DFT results

compound  symmetry  case  method  remark  computed E_g [eV]
trigonal Rb₃Er(PO₄)₂  P3̄m1, trigonal  -  DFT-r2SCAN  4f levels left out  5.57
hexagonal TiAlSi  P6̄2m, hexagonal  on the lattice of ScAlSi  DFT-HSE06  -  0.00